intermetallic Zr$_4$CoPt (space group #97) / r²SCAN / sizes of spin moments (with spin-orbit coupling, Co) 0.90 μB
HfMnRhIr (space group F-43m) / r²SCAN / sizes of spin moments (with spin-orbit coupling, Mn) 4.08 μB / sizes of spin moments (with spin-orbit coupling, Rh) 0.55 μB / sizes of spin moments (with spin-orbit coupling, Ir) 0.38 μB / net spin moment (with spin-orbit coupling) 4.98 μB per formula unit
Bi2FeSbO8 (space group Cmmm) / r2SCAN+U / sizes of spin moments (with spin-orbit coupling, Fe) 3.92 μB / net spin moment (with spin-orbit coupling) 4.36 μB per formula unit
CmHI$_2$ (space group #160) / r2SCAN+rVV10 / sizes of spin moments (with spin-orbit coupling, Cm) 6.22 μB
Y$_2$FeIrO$_7$ (yttrium iron iridium oxide) (space group #74) / r2SCAN+U / sizes of spin moments (with spin-orbit coupling, Fe) 3.93 μB / sizes of spin moments (with spin-orbit coupling, Ir) 0.73 μB / net spin moment (with spin-orbit coupling) 3.12 μB per formula unit
InPuVCl$_6$ (indium plutonium vanadium chloride) (space group #163) / r2SCAN+U / sizes of spin moments (with spin-orbit coupling, Pu) 4.56 μB / sizes of spin moments (with spin-orbit coupling, V) 2.50 μB
CeYSbI$_2$ (space group #156) / r2SCAN+rVV10 / sizes of spin moments (with spin-orbit coupling, Ce) 1.07 μB
intermetallic Co$_5$Ir$_4$ (space group #139) / r²SCAN / sizes of spin moments (with spin-orbit coupling, Ir) 0.25 μB / net spin moment (with spin-orbit coupling) 9.89 μB per formula unit
intermetallic MoFe$_4$Pt (space group #216) / r²SCAN / sizes of spin moments (with spin-orbit coupling, Mo) 1.38 μB / sizes of spin moments (with spin-orbit coupling, Fe) 2.58 μB / sizes of spin moments (with spin-orbit coupling, Pt) 0.15 μB / net spin moment (with spin-orbit coupling) 8.53 μB per formula unit
CuHgF$_3$ (copper mercury fluoride) (space group #2) / r²SCAN / sizes of spin moments (with spin-orbit coupling, Cu) 0.75 μB
intermetallic FeIr$_2$Zn (space group #123) / r²SCAN / sizes of spin moments (with spin-orbit coupling, Fe) 3.39 μB / sizes of spin moments (with spin-orbit coupling, Ir) 0.52 μB / net spin moment (with spin-orbit coupling) 4.38 μB per formula unit
Ca$_3$CeNp$_2$P$_6$ (calcium cerium neptunium phosphide) (space group #12) / r²SCAN / sizes of spin moments (with spin-orbit coupling, Np) 2.97 μB / net spin moment (with spin-orbit coupling) 5.75 μB per formula unit